{"compound": "trigonal ordered MoSe0.5S1.5", "space_group": "P3m1, trigonal", "method": "r²SCAN", "CBM shift per unit temperature at 300 K excluding lattice expansion [meV/K]": -0.16, "ZPR_c at fixed lattice constants [meV]": -31, "electron–phonon renormalisation of the conduction band minimum at 300 K with fixed lattice parameters [meV]": -62}
{"compound": "tetragonal BaTe2", "space_group": "I4/mcm, tetragonal", "method": "r²SCAN", "CBM shift per unit temperature at 300 K excluding lattice expansion [meV/K]": -0.36, "ZPR_c at fixed lattice constants [meV]": -45, "electron–phonon renormalisation of the conduction band minimum at 300 K with fixed lattice parameters [meV]": -124}